First-principles data

| Compound | Space group | Functional | Result |
|---|---|---|---|
| MoSeTe | R3m, #160 | LDA | cell volume V (hexagonal axes) 193.3 Å³; number of atoms in the cell 9 |
| PdUAs2 | P4/nmm, #129 | r2SCAN | cell volume V 154.8 Å³; number of atoms in the cell 8; volume per atom 19.35 Å³ |
| SnScY | P4/nmm, #129 | PBEsol | cell volume V (6 atoms) 153.4 Å³; volume per atom 25.56 Å³ |
| InLiTl2Cl6 | P-3m1, #164 | PBE | cell volume V (10 atoms) 288.2 Å³; volume per atom 28.82 Å³ |
| tetradymite-type Bi2TeSe2 | - | HSE06+D3 | cell volume V (hexagonal axes) 433.9 Å³; number of formula units Z 3 |
| half-Heusler NiTiSb | - | PET-OMAD-S (machine-learned potential) | cell volume V (Z = 4) 202.4 Å³ |
| Zn4YCa | F-43m, #216 | PBEsol | cell volume V (Z = 4) 445.9 Å³; volume per atom 18.58 Å³ |
| NbPd3Ba4O12 | R-3m, #166 | r2SCAN | cell volume V (hexagonal axes) 847.2 Å³; number of formula units Z 3 |
| BaB5C | P4mm, #99 | r2SCAN | cell volume V (7 atoms) 72.45 Å³ |
| LaMgGa3O7 | Cmm2 | r2SCAN | cell volume V (Z = 4) 645.6 Å³ |
| HoLaK2S4 | P2/m, #10 | r2SCAN+rVV10 | cell volume V (Z = 1) 215.3 Å³ |
| La6InPb3 | Pmm2 | vdW-DF-cx | cell volume V 330.0 Å³; number of atoms in the cell 10; volume per atom 33.00 Å³ |
| GaZn2Lu3 | P4/mmm, #123 | PBEsol | cell volume V (6 atoms) 121.2 Å³ |
| AgCu3Ni | Cm, #8 | PBEsol | cell volume V 121.8 Å³; number of atoms in the cell 10; volume per atom 12.18 Å³ |
| InAgSeTe | Cc, #9 | HSE06 | cell volume V (Z = 4) 497.5 Å³; volume per atom 31.09 Å³ |
| Sr2GeO4 | P21/c | HSE06 | cell volume V (28 atoms) 419.3 Å³ |